{"formula": "C10H10ClFN2OS", "sg": "P-1", "xc": "r2SCAN+rVV10", "electron DOS mass m_de [m0]": 11, "conduction band effective density of states N_c at 300 K [per cm³]": 8.8e+20, "ΔE to next CB [eV]": 0.13, "m_h* [m0]": 28, "hole density-of-states effective mass [m0]": 15, "VB effective density of states at 300 K [per cm³]": 1.5e+21}
{"formula": "C2Br2F4", "sg": "P2_1/c", "xc": "r2SCAN+rVV10", "electron DOS mass m_de [m0]": 4.2, "conduction band effective density of states N_c at 300 K [per cm³]": 2.2e+20, "ΔE to next CB [eV]": 0.12, "m_h* [m0]": 4.1, "hole density-of-states effective mass [m0]": 6.9, "VB effective density of states at 300 K [per cm³]": 4.6e+20}
{"formula": "Cs2Li2ZnF6", "sg": "R-3m", "xc": "DFT (r2SCAN)", "electron DOS mass m_de [m0]": 0.53, "conduction band effective density of states N_c at 300 K [per cm³]": 9.8e+18, "ΔE to next CB [eV]": 2.04, "m_h* [m0]": 18, "hole density-of-states effective mass [m0]": 31, "VB effective density of states at 300 K [per cm³]": 4.3e+21}
{"formula": "RuBr3Cl", "sg": "Cmcm", "xc": "r2SCAN+rVV10", "electron DOS mass m_de [m0]": 6.7, "conduction band effective density of states N_c at 300 K [per cm³]": 4.3e+20, "energy separation to the next conduction band of the same spin [eV]": 0.00, "m_h* [m0]": 3.8, "hole density-of-states effective mass [m0]": 10, "VB effective density of states at 300 K [per cm³]": 8.4e+20}